HSE predicts that argyrodite-type Cu7PS6 [P2_13] has a volume of the conventional unit cell (56 atoms) of 913.9 Å³.
GGA-PBE predicts that HfSn3Te8 [R-3m] has a unit cell volume (hexagonal axes) of 1209 Å³ and a number of formula units Z of 3.
r²SCAN+U gives Ni3NbO6 [R3] a volume of the conventional unit cell (hexagonal axes, Z = 3) of 306.3 Å³.
PET-OMat-S (machine-learned potential) predicts that HfCoNiSi2 [Cmme] has a volume of the unit cell (Z = 4) of 268.8 Å³.
GGA-PBEsol predicts that LiO [P-6m2] has a unit cell volume (4 atoms) of 32.79 Å³.
LDA gives GaAlO3 [R3m] (remark: doubtful: it relaxed to a cell whose proportions differ from the given one's by over 8%) a cell volume V (hexagonal axes) of 144.1 Å³ and a number of atoms in the cell of 15.
r²SCAN+rVV10 predicts that Mg2Nb11Sb3 [Pmm2] has a unit cell volume (16 atoms) of 294.2 Å³.
PET-OMat-S (machine-learned potential) predicts that TaNb4N5 [Amm2] has a unit cell volume of 221.6 Å³ and a number of atoms in the cell of 20.
GGA-PBEsol gives YPt2Pb [P6_3/mmc] a cell volume (Z = 2) of 164.0 Å³.
r²SCAN gives ScPtGaGe [C2/m] a conventional cell volume (16 atoms) of 271.2 Å³.
MACE-MPA-0 (machine-learned potential) predicts that gamma-CuI has a unit cell volume of 225.3 Å³ and a number of formula units Z of 4.
GGA-PBEsol predicts that HfZrSi2O8 [I-4m2] has a volume of the unit cell (24 atoms) of 260.0 Å³ and a volume per atom of 10.84 Å³.
r²SCAN predicts that TaV4B4 [I4/mmm] has a cell volume (18 atoms) of 185.2 Å³.
r²SCAN predicts that Y4MnN5 [Cmcm] has a volume of the conventional unit cell (Z = 4) of 544.8 Å³.
LDA predicts that Si5Ge7 [P3] has a cell volume (Z = 1) of 249.3 Å³.
rSCAN predicts that RbNaCdS2 [I-4m2] has a cell volume V of 265.4 Å³ and a number of formula units Z of 2.